First-principles data

When Li8GeO6 (P6_3cm, no. 185) is calculated with r2SCAN meta-GGA, the density ρ is 2.69 g/cm3, the energy relative to competing phases is 4 meV/atom and the cohesive energy (E_coh) is 4.31 eV atom⁻¹.
We ran r2SCAN+rVV10 on K2AgBSe4 (P-1) and found that its density ρ is 3.72 g/cm3, its energy relative to competing phases is 66 meV/atom and its cohesive energy (E_coh) is 3.42 eV atom⁻¹.
When Cu2FeSnS4 (I-42m, no. 121) is calculated with r2SCAN meta-GGA, the density ρ is 4.53 g/cm3, the energy relative to competing phases is 20 meV/atom and the cohesive energy (E_coh) is 3.92 eV atom⁻¹. As measured, Cu2FeSnS4 (I-42m) has a density of 4.4 g/cm³ (stannite).
When Rb2CuF6 (I4/mmm, no. 139) is calculated with r2SCAN meta-GGA, the density ρ is 3.86 g/cm3 and the cohesive energy (E_coh) is 3.40 eV atom⁻¹.